DFT results

Calculations on ZnAt2 in P42/nmc with r²SCAN+rVV10 yield a formation enthalpy of -0.5 eV/atom.
Calculations on SrLaSn6 in R-3m with r2SCAN meta-GGA yield a formation enthalpy of -0.5 eV/atom.
Calculations on Sc2MnGa8 in P4/mmm with r2SCAN meta-GGA yield a formation enthalpy of -0.4 eV/atom.
With r²SCAN+rVV10, we obtain for K3AcBr6 in P21/c a formation enthalpy of -2.1 eV/atom.
With r2SCAN meta-GGA, we obtain for scheelite-type hafnium germanate a formation enthalpy of -2.8 eV/atom.
With r²SCAN+rVV10, we obtain for Sn2P2Se6 in P21/c a formation enthalpy of -0.3 eV/atom.
Calculations on AgZnGa6 in P4/mmm with PET-OMat-S (machine-learned potential) yield a formation enthalpy of 0.0 eV/atom.
Calculations on Ti4C2PS in P-6m2 with RPA@r²SCAN yield a formation enthalpy of -1.2 eV/atom.